Calculated properties

crystal & space group & case & theory & remark & result \\
\hline
hexagonal CaLa5Zn3 & P63/mcm, #193 & - & r²SCAN & - & La–Zn nearest-neighbor distance 3.04 Å; Ca–Zn nearest-neighbor distance 3.53 Å; La–La nearest-neighbor distance 3.56 Å \\
calcium metasilicate-walstromite & - & missing Si atom, site 2i at 0.27 0.77 0.98 & HSE06 & further charges may be stable & ZPL position for hole capture by a center of charge -2 3.74 eV; lattice reorganization energy λ (h⁺ capture, initial q = -2) 1.92 eV; average phonon energy ⟨ħω⟩ for hole trapping at a defect of charge -2 80 meV; HR factor S, lower limit (h⁺ capture, charge state -2) 24.0; classical nonradiative hole-trapping barrier (defect charge -2 before capture) 0.43 eV; peak emission energy Eem for hole capture at charge -2 (if radiative) 1.82 eV \\
MgIn3Bi2 & I41/amd & - & r2SCAN+rVV10 & - & In–Bi nearest-neighbor distance 3.09 Å; Mg–Bi nearest-neighbor distance 3.09 Å; In–In nearest-neighbor distance 3.16 Å \\
orthorhombic Mo4SiCN2 & Pmm2, #25 & - & PET-OMat-S (machine-learned potential) & - & ΔEf -0.1 eV per atom \\
tetragonal MgHgS2 & P-4m2, #115 & - & derived from AMSET without the carriers' screening of phonons (r2SCAN's bands fitted to HSE06's, with spin-orbit coupling), and from the phonons' Boltzmann equation (r2SCAN) & - & p-type zT_max at 600 K with κ_lat extrapolated from 300 K 0.322 \\
monoclinic Sr2TaMoO6 & P21/c, #14 & - & r2SCAN+U & - & shear elastic modulus 83.5 GPa; E-modulus 215 GPa; Poisson's ratio (μ) 0.29; ρ 6.93 g/cc; inverse volume compressibility 171 GPa; universal anisotropy index A^U 0.23 \\
Na2SrMg(PO4)2 & C2/c & at 300 K & r²SCAN & - & grain-interior phonon thermal conductivity parallel to a at 100 nm grain size 1.8 W/m-K; lattice thermal conductivity along the b axis within a single 100 nm grain 1.9 W/m-K; c-axis κph within one 100 nm crystallite 1.4 W/m-K \\
orthorhombic HfNbTi2C4 & Cmmm, #65 & - & PBEsol & - & ΔEf -0.9 eV per atom \\
tetragonal In2SnPb & I-4m2, #119 & -2% uniaxial strain along [010] & r2SCAN+rVV10 & - & density of states N(E) averaged over approximately EF ± 0.2 eV 0.505 states/eV per atom; E(ε) − E(0) 0.880 meV/atom; longitudinal stress in uniaxial tension (+) or compression (−) -0.459 GPa \\
MnCo2AuN & P4/mmm & on the lattice of MnCo2CuN & r²SCAN & - & wavenumber of the lowest-lying optical phonon at the Brillouin zone centre (negative if imaginary) 153.5 cm-1 \\
Im-3m Na(100) on Im-3m Li(100) & - & - & r2SCAN+rVV10 & - & interfacial work of separation 0.535 J/m2; shortest film–substrate distance 2.94 Å; ΔΦ (film relative to the substrate) -0.361 eV \\
MnFeNi2 & P4/mmm & neutral H interstitial, 32-atom cell & r2SCAN-L & - & density of states N(E) averaged over approximately EF ± 0.4 eV 0.829 states/eV per atom; M_tot per cell 0.001 μB; maximum local spin moment 3.319 μB \\
Li4Mn3V(PO4)4 & Pm & - & r2SCAN+U & - & VBM offset between the two spin channels 1.65 eV; conduction band edge splitting ΔEc between spin channels 0.04 eV \\
monoclinic NiSiAsP2 & Cm, #8 & - & r²SCAN & - & reflectance trough wavelength 410 nm; dip reflectance 42 % \\
rhombohedral Ba3LaRhO6 & R-3c, #167 & at 600 K & r²SCAN & - & lattice heat conductivity 2.3 W/m-K; lattice thermal conductivity κl in the absence of isotopic disorder 2.3 W/m-K; lattice thermal conductivity κL for 100 nm grains 2.0 W/m-K; thermal diffusivity α (lattice only) 0.99 mm²/s; CV/V 2.37 MJ/(m³ K); heat-capacity-weighted relative anharmonic linewidth (% of phonon frequency) 4.7 \\
Ni0.625Mg0.375MoO4 & P2/c, #13 & randomly substituted solid solution & r2SCAN+U & - & mean abs. μ_spin in Ni spheres 1.69 μB \\